Simulation summary

1. Ho6FeBi2 in P-62m: r2SCAN+rVV10 shear modulus 37.2 GPa, Young's modulus 93.1 GPa, Poisson ratio 0.25, density 9.99 g/cm³, hydrostatic bulk modulus 62.0 GPa, universal anisotropy index 0.39
2. orthorhombic Cs2FeSnBr6 in Immm, orthorhombic: r2SCAN+U+rVV10 shifted to the HSE06 gap refractive index at 589 nm (along a) 2.24, refractive index at 589 nm (along b) 2.23, refractive index at 589 nm (along c) 2.22
3. Mo3B2 in P4/mbm, at 600 K: DFT-r2SCAN (remark: metallic, and in good metals electrons carry most of the heat; by r2SCAN, their part is 34 W/(m K) at 300 K; the lattice part leaves out scattering by electrons, so may be too high) lattice thermal conductivity 18 W/(m K), isotopically pure lattice thermal conductivity 29 W/(m K), lattice thermal conductivity in 100 nm grains 13 W/(m K), lattice thermal diffusivity 5.2 mm²/s, isochoric heat capacity 3.42 MJ/(m³ K), heat capacity weighted anharmonic linewidth percent of frequency 0.44
4. Ca3TeO6 in P21/c: HSEsol calculated least direct gap 5.98 eV, calculated band gap with spin-orbit coupling 5.68 eV, density 4.52 g/cm³, energy above competing phases 7 meV/atom